Within DFT (r2SCAN), U3P3S (P21/m) (remark: the crystal is unstable) is found to have an energy liberated by reaction with solid H2O of 3.09 eV per molecule. U3Cu4Ge4 (Immm) was studied in DFT (r2SCAN), where its energy liberated by reaction with solid H2O equals 2.95 eV per molecule. Within DFT (r2SCAN), U2Al3C4 (P63/mmc) (remark: the crystal is unstable) is found to have an energy liberated by reaction with solid H2O of 3.47 eV per molecule. Within DFT (r2SCAN), U2PtC2 (I4/mmm) is found to have an energy liberated by reaction with solid H2O of 3.05 eV per molecule.